Computed values

MgLaKS<sub>3</sub> (Pnma) / r2SCAN+rVV10 / V<sub>zz</sub>(K) 0.55 ×10²¹ V/m² / EFG asymmetry parameter η at the K site 0.29 / absolute value of the nuclear quadrupole coupling constant of potassium 0.801 MHz / maximum potassium nuclear quadrupole resonance (NQR) frequency 0.406 MHz / V<sub>zz</sub>(La) 6.70 ×10²¹ V/m² / EFG asymmetry parameter η at the La site 0.64
Bi<sub>7</sub>O<sub>5</sub>F<sub>11</sub> (C2) / r2SCAN / ion-clamped dielectric constant (r²SCAN) 3.95